DFT results

We ran DFT (PBE) on Re3S2I2Br3 (I4) and found that its density is 5.06 g/cm³, its energy above competing phases is 6 meV/atom and its cohesive energy is 4.09 eV/atom.